DFT results

N_Si at the CoSi$_2$(110)/Si(110) interface, sheet concentration of 1.59×10¹⁴ atoms/cm²; DFT (r2SCAN) (remark: another sort of site lies lower; the contact is strongly strained; a lone dopant may differ; an idealized interface; this method failed its lab check); E$_{seg}$ (from bulk Si) -0.91 eV; energy of segregation to the interface from within CoSi$_2$ -2.82 eV; relative solute energy in bulk CoSi$_2$ (solute in bulk Si taken as zero) 1.90 eV
H as an interstitial at the interface of MoSi2(110) on Si(001), 1.12×10¹⁴ per cm²; hybrid DFT (HSE06) (remark: an idealized interface; the same calculation in r2SCAN failed its lab check); E$_{seg}$ (from bulk Si) -1.85 eV; energy of segregation to the interface from within MoSi$_2$ -1.29 eV; relative solute energy in bulk MoSi$_2$ (solute in bulk Si taken as zero) -0.56 eV; ΔΦ$_{Bn}$ (doped − undoped) -0.03 eV